DFT-PBEsol gives Hf2CoCuGe2 in P3m1 a unit cell volume (6 atoms) of 92.00 Å³.
DFT-r2SCAN predicts that rhombohedral Ga8Cu9La2 in R-3m has a unit cell volume (hexagonal axes, 57 atoms) of 877.2 Å³ and a volume per atom of 15.39 Å³.
MACE-MPA-0 (machine-learned potential) predicts that tetragonal Al2ScLaO6 in I-42m has a unit cell volume of 209.0 Å³ and a number of formula units Z of 2.
DFT-r2SCAN predicts that orthorhombic Au3AgPd2Cr2 in Fmmm has a unit cell volume (32 atoms) of 517.3 Å³.
DFT-r2SCAN gives Cu4Al3 in C2/m a unit cell volume of 179.3 Å³, a number of atoms in the cell of 14 and a volume per atom of 12.81 Å³.
DFT-r2SCAN predicts that AgInSiSe4 in I-4 has a unit cell volume of 386.4 Å³, a number of formula units Z of 2 and a volume per atom of 27.60 Å³.
DFT-r2SCAN predicts that orthorhombic Fe4Zr3Si4 in Immm has a unit cell volume of 324.3 Å³ and a number of formula units Z of 2.
DFT-r2SCAN gives GaAl3P2As2 in Cmm2 a unit cell volume of 346.2 Å³ and a number of atoms in the cell of 16.
DFT-r2SCAN predicts that rhombohedral Ni3Pt3Fe in R3m has a unit cell volume (hexagonal axes) of 276.6 Å³, a number of atoms in the cell of 21 and a volume per atom of 13.17 Å³.
DFT (LDA) gives RhRu4Ni3 in P2/m a unit cell volume (8 atoms) of 97.25 Å³.
DFT (LDA) predicts that cubic TiRu2Nb in Fm-3m has a unit cell volume of 234.1 Å³ and a number of formula units Z of 4.
DFT-PBEsol predicts that orthorhombic Hg2Cd2SrBa in Imm2 has a unit cell volume (12 atoms) of 331.5 Å³.
DFT-r2SCAN predicts that Li7Sn2 in Cmmm has a unit cell volume of 637.7 Å³ and a number of formula units Z of 4.
DFT-r2SCAN gives tetragonal NbTaTiC3 in I4mm a unit cell volume (Z = 2) of 130.8 Å³.
mBEEF predicts that delta-WN in P-6m2 has a unit cell volume of 20.01 Å³ and a number of formula units Z of 1.
DFT-PBE predicts that orthorhombic WGeSi in Cmcm has a unit cell volume (12 atoms) of 174.6 Å³.
DFT-PBEsol gives orthorhombic Al4N2PAs in Pmm2 a unit cell volume (8 atoms) of 121.1 Å³.
DFT-HSE06 gives Ag2CuSnS4 in Fmm2 a unit cell volume of 714.6 Å³ and a number of formula units Z of 4.
DFT-r2SCAN gives tetragonal Al7GaCa2 in P4mm a unit cell volume of 206.5 Å³ and a number of formula units Z of 1.
DFT-r2SCAN predicts that Li2MnH5 in Pmn21 has a unit cell volume of 217.6 Å³ and a number of atoms in the cell of 32.
DFT-r2SCAN predicts that NiBO3 in Cmcm has a unit cell volume (Z = 4) of 172.2 Å³ and a volume per atom of 8.610 Å³.
r2SCAN-L gives hexagonal CuCaP in P63/mmc a unit cell volume (Z = 2) of 109.7 Å³.
MACE-MPA-0 (machine-learned potential) predicts that trigonal Sn5C in P3m1 has a unit cell volume (Z = 1) of 173.0 Å³.
PET-OMat-S (machine-learned potential) predicts that hexagonal Sn3Pd2IrLa3 in P-62m has a unit cell volume (Z = 1) of 215.9 Å³.